Calculated properties

## orthorhombic NaAg<sub>3</sub>O<sub>2</sub> (space group No. 72), for T = 300 K
r²SCAN results
grain-interior phonon thermal conductivity parallel to a at 100 nm grain size: 1.1 W/m·K
grain-interior phonon thermal conductivity parallel to b at 100 nm grain size: 1.6 W/m·K
κ<sub>L</sub> ∥ c (within one 100 nm grain): 3.0 W/m·K

## monoclinic CoMn<sub>2</sub>O<sub>6</sub> (space group No. 12), for T = 300 K
r2SCAN+U+rVV10 results
grain-interior phonon thermal conductivity parallel to a at 100 nm grain size: 34 W/m·K
grain-interior phonon thermal conductivity parallel to b at 100 nm grain size: 87 W/m·K
κ<sub>L</sub> ∥ c (within one 100 nm grain): 27 W/m·K